DFT results

## cubic Mg3HgS4 (P-43m, cubic)
PBE0 results
volume of the unit cell: 187.4 Å³
number of formula units Z: 1

## orthorhombic CdMgZn2Se2Te2 (Cmm2, orthorhombic)
r2SCAN results
volume of the unit cell (16 atoms): 450.2 Å³

## trigonal HfTi2N3 (P-3m1, trigonal)
PBEsol results
volume of the unit cell: 60.18 Å³
number of formula units Z: 1

## Tl3Ti2F11 (I4/mmm)
r2SCAN results
volume of the unit cell (Z = 2): 571.5 Å³

## trigonal NiCu2 (P-3m1, trigonal)
SG4 results
volume of the unit cell (Z = 1): 32.94 Å³

## Ti3Pb (Cmcm)
PBEsol results
volume of the unit cell (Z = 4): 286.5 Å³
volume per atom: 17.91 Å³

## NaTaN2 (R-3m)
MACE-MPA-0 (machine-learned potential) results
volume of the unit cell (hexagonal axes, 12 atoms): 148.5 Å³

## triclinic Al4B4AsP5Sb2 (P1, triclinic)
SevenNet-0 (machine-learned potential) results
volume of the unit cell: 285.6 Å³
number of atoms in the cell: 16
volume per atom: 17.85 Å³

## monoclinic Bi2SnTe5 (Pm, monoclinic)
r²SCAN+rVV10 results
volume of the unit cell: 812.6 Å³
number of formula units Z: 3

## low-cristobalite GaPO4
PBE results
volume of the unit cell: 360.6 Å³
number of atoms in the cell: 24
volume per atom: 15.03 Å³

## tetragonal La10Ag8ZnPt (I4/mmm, tetragonal)
PBEsol results
volume of the unit cell: 1038 Å³
number of atoms in the cell: 40
volume per atom: 25.95 Å³

## orthorhombic PdZnIn (Pnma, orthorhombic)
r²SCAN+rVV10 results
volume of the unit cell (Z = 4): 200.3 Å³

## hexagonal Gd5Si3 (P6_3/mcm, hexagonal)
r²SCANh results
volume of the unit cell (16 atoms): 410.1 Å³

## monoclinic LaCu16Zn8Ge7S31Cl (Cm, monoclinic)
B3LYP results
volume of the unit cell (Z = 2): 2604 Å³

## tetragonal ThPdAsN (P4/nmm, tetragonal)
r2SCAN results
volume of the unit cell (Z = 2): 147.1 Å³

## monoclinic InGa4P3NSb (Cm, monoclinic)
r2SCAN results
volume of the unit cell (Z = 2): 410.0 Å³

## orthorhombic LiMg2AlV4O8 (C222, orthorhombic)
r²SCAN+U results
volume of the unit cell (Z = 2): 303.4 Å³
volume per atom: 9.480 Å³

## TaZn3 (Pm-3m)
r2SCAN results
volume of the unit cell: 58.72 Å³
number of atoms in the cell: 4

## ScGaAlN3 (I4mm)
revPBE results
volume of the unit cell: 122.3 Å³
number of formula units Z: 2

## hexagonal HfNbN2 (P-6m2, hexagonal)
PBEsol results
volume of the unit cell (Z = 1): 44.35 Å³

## monoclinic W2MoO7 (P2_1/c, monoclinic)
r²SCAN+U+rVV10 results
volume of the unit cell (Z = 4): 471.2 Å³

## triclinic Sr2Ca3Ir2 (P-1, triclinic)
PBEsol results
volume of the unit cell (Z = 1): 196.6 Å³
volume per atom: 28.08 Å³

## tetragonal La2YGa2 (P4/mbm, tetragonal)
r2SCAN results
volume of the unit cell (Z = 2): 287.1 Å³

## tetragonal TaNbC2 (P4/mmm, tetragonal)
PBE results
volume of the unit cell: 44.97 Å³
number of formula units Z: 1

## Na4RuGe (P4/nmm)
r2SCAN results
volume of the unit cell: 354.2 Å³
number of atoms in the cell: 12

## tetragonal LaPdSn5 (P4/mmm, tetragonal)
r2SCAN results
volume of the unit cell: 180.0 Å³
number of formula units Z: 1

## monoclinic PdAgBr6 (C2/m, monoclinic)
r²SCAN+D3(BJ) results
volume of the unit cell (16 atoms): 456.0 Å³

## CsCl-type CaHg (Pm-3m)
PET-OMAD-S (machine-learned potential) results
volume of the unit cell: 51.41 Å³
number of atoms in the cell: 2
volume per atom: 25.71 Å³

## Si2GeSn (Pmm2)
PBE results
volume of the unit cell: 197.7 Å³
number of formula units Z: 2

## tetragonal Hg2TeS (P-4m2, tetragonal)
Stillinger-Weber (force field) results
volume of the unit cell: 116.3 Å³
number of formula units Z: 1

## rhombohedral CoCuSn4 (R-3m, rhombohedral)
r²SCAN+rVV10 results
volume of the unit cell (hexagonal axes, Z = 3): 365.2 Å³

## rock-salt CaTe (Fm-3m)
PBEsol+SOC results
volume of the unit cell: 249.6 Å³
number of formula units Z: 4